Calculated properties

With r2SCAN, we obtain for Cu₃PtZr₄ in No. 25 an energy above hull (E_hull) of 35 meV/atom, an E_coh of 5.41 eV per atom, a density of states at the Fermi energy of 0.73 per eV per atom, a bare Sommerfeld coefficient of 13.76 mJ/(mol K²), a ρ of 8.65 g cm⁻³ and a formation energy per atom including spin-orbit coupling of -0.391 eV per atom.
With r2SCAN+rVV10, we obtain for HfCuBa₂Se₅ in No. 36 an energy above hull (E_hull) of 60 meV/atom, an E_coh of 4.80 eV per atom, a density of states at the Fermi energy of 0.42 per eV per atom, a bare Sommerfeld coefficient of 8.82 mJ/(mol K²), a ρ of 6.24 g cm⁻³ and a formation energy per atom including spin-orbit coupling of -1.605 eV per atom.
With r2SCAN, we obtain for In₄PtSr in No. 63 an energy above hull (E_hull) of 0.0 meV/atom, an E_coh of 3.46 eV per atom, a density of states at the Fermi energy of 0.32 per eV per atom, a bare Sommerfeld coefficient of 4.56 mJ/(mol K²), a ρ of 8.34 g cm⁻³ and a formation energy per atom including spin-orbit coupling of -0.609 eV per atom.
With r2SCAN, we obtain for GaHf₄C₂As in No. 187 an energy above hull (E_hull) of 47 meV/atom, an E_coh of 6.76 eV per atom, a density of states at the Fermi energy of 0.38 per eV per atom, a bare Sommerfeld coefficient of 7.12 mJ/(mol K²), a ρ of 11.44 g cm⁻³ and a formation energy per atom including spin-orbit coupling of -0.957 eV per atom.
With r2SCAN, we obtain for Zn₂Cu₂Ir in No. 15 an energy above hull (E_hull) of 65 meV/atom, an E_coh of 3.69 eV per atom, a density of states at the Fermi energy of 0.35 per eV per atom, a bare Sommerfeld coefficient of 4.15 mJ/(mol K²), a ρ of 11.64 g cm⁻³ and a formation energy per atom including spin-orbit coupling of -0.116 eV per atom.
Calculations on In₂IrNiMg₄ in No. 187 with r2SCAN yield an energy above hull (E_hull) of 18 meV/atom, an E_coh of 3.19 eV per atom, a density of states at the Fermi energy of 0.53 per eV per atom, a bare Sommerfeld coefficient of 10.08 mJ/(mol K²), a ρ of 6.35 g cm⁻³ and a formation energy per atom including spin-orbit coupling of -0.263 eV per atom.
Calculations on Ti2FeGe2 in C2/m with r2SCAN yield an energy above hull (E_hull) of 102 meV/atom, an E_coh of 4.83 eV per atom, a density of states at the Fermi energy of 0.49 per eV per atom, a bare Sommerfeld coefficient of 5.75 mJ/(mol K²) and a ρ of 6.51 g cm⁻³.
With r2SCAN, we obtain for Ta4Ni2C in Fd-3m an energy above hull (E_hull) of 0.0 meV/atom, an E_coh of 7.43 eV per atom, a density of states at the Fermi energy of 0.88 per eV per atom, a bare Sommerfeld coefficient of 14.56 mJ/(mol K²), a ρ of 14.47 g cm⁻³ and a formation energy per atom including spin-orbit coupling of -0.476 eV per atom.
With r2SCAN, we obtain for La2RuRh3Sb4 in P-4m2 an energy above hull (E_hull) of 18 meV/atom, an E_coh of 4.94 eV per atom, a density of states at the Fermi energy of 0.59 per eV per atom, a bare Sommerfeld coefficient of 14.0 mJ/(mol K²), a ρ of 9.00 g cm⁻³ and a formation energy per atom including spin-orbit coupling of -0.869 eV per atom.
Calculations on Mo₅Ta₆Ti in No. 65 with r2SCAN yield an energy above hull (E_hull) of 19 meV/atom, an E_coh of 6.87 eV per atom, a density of states at the Fermi energy of 0.91 per eV per atom, a bare Sommerfeld coefficient of 25.8 mJ/(mol K²), a ρ of 13.32 g cm⁻³ and a formation energy per atom including spin-orbit coupling of -0.162 eV per atom.
Calculations on YMgAu4Al2 in R-3m with r2SCAN yield an energy above hull (E_hull) of 52 meV/atom, an E_coh of 3.97 eV per atom, a density of states at the Fermi energy of 0.36 per eV per atom, a bare Sommerfeld coefficient of 6.80 mJ/(mol K²), a ρ of 10.73 g cm⁻³ and a formation energy per atom including spin-orbit coupling of -0.656 eV per atom.
With r2SCAN, we obtain for Au₅Sr₆P in No. 71 an energy above hull (E_hull) of 67 meV/atom, an E_coh of 3.45 eV per atom, a density of states at the Fermi energy of 0.47 per eV per atom, a bare Sommerfeld coefficient of 13.4 mJ/(mol K²), a ρ of 7.81 g cm⁻³ and a formation energy per atom including spin-orbit coupling of -0.839 eV per atom.
With r2SCAN, we obtain for CuPt₂Li₆ in No. 166 an energy above hull (E_hull) of 0.0 meV/atom, an E_coh of 3.14 eV per atom, a density of states at the Fermi energy of 0.26 per eV per atom, a bare Sommerfeld coefficient of 5.49 mJ/(mol K²), a ρ of 6.88 g cm⁻³ and a formation energy per atom including spin-orbit coupling of -0.375 eV per atom.
With r2SCAN, we obtain for AcCeB₁₂ in No. 123 an energy above hull (E_hull) of 0.0 meV/atom, an E_coh of 6.44 eV per atom, a density of states at the Fermi energy of 0.17 per eV per atom, a bare Sommerfeld coefficient of 5.7 mJ/(mol K²), a ρ of 5.69 g cm⁻³ and a formation energy per atom including spin-orbit coupling of -0.595 eV per atom.
Calculations on CoZrSi in No. 129 with r2SCAN yield an energy above hull (E_hull) of 14 meV/atom, an E_coh of 5.83 eV per atom, a density of states at the Fermi energy of 0.76 per eV per atom, a bare Sommerfeld coefficient of 5.37 mJ/(mol K²) and a ρ of 6.60 g cm⁻³.
With r2SCAN, we obtain for TaNp₂UN₄ in No. 10 an energy above hull (E_hull) of 25 meV/atom, an E_coh of 6.67 eV per atom, a density of states at the Fermi energy of 0.55 per eV per atom, a bare Sommerfeld coefficient of 10.40 mJ/(mol K²), a ρ of 14.63 g cm⁻³ and a formation energy per atom including spin-orbit coupling of -1.518 eV per atom.